Computed values

1. apatite-type Sr₅(AsO₄)₃Cl: r2SCAN E_f -2.57 eV/atom
2. Y4HfRh5 (P4/mmm): r²SCAN+D3(BJ) E_f -0.91 eV/atom
3. Sr₆PtAg₂ (P2₁/c): r2SCAN E_f -0.37 eV/atom
4. Na₂ZnSn₂S₆ (Fdd2): r²SCAN+rVV10 E_f -0.85 eV/atom
5. AlGa₃S₄F₄ (P3m1): LDA E_f -1.71 eV/atom
6. SrGeIrO₅ (C2/c): r2SCAN E_f -1.88 eV/atom
7. Ba2MnPoO6 (Fm-3m): r²SCAN+U E_f -2.27 eV/atom
8. CrAgAl₂ (P4/mmm): r2SCAN E_f -0.08 eV/atom
9. ZrZnAl₂ (P4/mmm): r2SCAN E_f -0.52 eV/atom
10. VRuFe₄ (F4̄3m): MACE-MPA-0 (machine-learned potential) E_f -0.03 eV/atom
11. Tl2ZnCoF6 (Fm-3m): r²SCAN+U E_f -2.28 eV/atom
12. BaTaO₃ (Pm3̄m): PBEsol E_f -2.99 eV/atom
13. Rb₂PuO₂F₄ (C2/m): r2SCAN E_f -3.09 eV/atom
14. NiPdSi (P4/nmm): r2SCAN E_f -0.65 eV/atom
15. YLu₃C₂F₄ (Cm): PBEsol E_f -2.40 eV/atom
16. Rb₂CaHgF₆ (Fm3̄m): rMS-RPBEl E_f -2.55 eV/atom
17. ScIn₃Al₄N₈ (P3m1): MACE-MPA-0 (machine-learned potential) E_f -0.82 eV/atom
18. Rb₂₂Ca₅O₁₆ (Pm): r2SCAN E_f -1.51 eV/atom
19. BaC₁₈H (P6̄): r2SCAN E_f -0.08 eV/atom
20. C₁₃H₁₁NO₅S (P1̄): r²SCAN+rVV10 E_f -0.28 eV/atom
21. chromium sulfide chloride (Pmmn): r²SCAN+rVV10 E_f -1.30 eV/atom
22. MgBeSnPbAs₄ (C2): PBEsol E_f -0.12 eV/atom
23. RbPuSe₄ (P4/nbm): r²SCAN+rVV10 E_f -1.25 eV/atom
24. barium orthovanadate (R3̄m): r²SCAN0 E_f -3.18 eV/atom
25. SnRuTe (P2₁/c): r2SCAN E_f -0.26 eV/atom
26. CdTiGa2 (P4/mmm): r2SCAN E_f -0.25 eV/atom
27. Ti3Cu3O (Fd-3m): r²SCAN+rVV10 E_f -0.94 eV/atom
28. Ag₂In₂TeS₃ (C2): HSE06+D3 E_f -0.46 eV/atom
29. Mn2CuNiSe4 (P-42m): optB88-vdW (remark: doubtful: it includes the strain energy of another functional's geometry) E_f -0.29 eV/atom
30. Sc₁₁Pd₄Ag₉ (Cmmm): r2SCAN E_f -0.45 eV/atom
31. LiSi₂P₃ (Imm2): PBEsol E_f -0.30 eV/atom
32. Hf₂ZrTiN₂ (P2/m), m/n superlattice, m = 2, n = 2: SG4 (remark: doubtful: it includes the strain energy of another functional's geometry) E_f -1.30 eV/atom